DFT results

With PET-MAD-S 1.6 (machine-learned potential), we obtain for Hf3Ir2PdGaAl2 (Amm2) a shear modulus (Hill average) of 82.73 GPa, a Young's modulus (Hill average) of 212.9 GPa, a Poisson's ratio (Hill average) of 0.287, a longitudinal speed of sound in a polycrystal of 4.680 km/s, a transverse speed of sound in a polycrystal of 2.559 km/s and an elastic Debye temperature of 331.7 K.

With r²SCAN+U, we obtain for Ag1 C4 Fe3 O12 (R32, no. 155) an energy above hull of 28 meV/atom and a density of 4.10 g/cm³.

Calculations on TlNiAlF6 (P312) (+3.6% biaxial strain in the (0001) plane, other dimensions held) with PBEsol+DMFT yield a largest lasting moment of a d shell in the paramagnet of 1.942 μB and a largest instantaneous moment of a d shell of 1.956 μB.

Calculations on Co1 Cu1 Pt8 (Cmmm, no. 65) with PET-OMat-S (machine-learned potential) yield a lowest optical phonon at the zone centre (negative if imaginary) of 58.54 cm⁻¹.